Computed values

Within r2SCAN+rVV10, tetragonal ZnSr3ON2 [P4/mmm, tetragonal] is found to have a unit cell volume of 127.3 Å³ and a number of atoms in the cell of 7.